crystal & space group & method & remark & electronic density of states near the Fermi level (within about 0.2 eV) [states/eV per atom] \\
\hline
cubic ZnRb$_2$F$_6$ & Fm$\bar{3}$m, No. 225 & vdW-DF-cx & doubtful: a missing or small moment may come from starting with too little spin, or none & 1.344 \\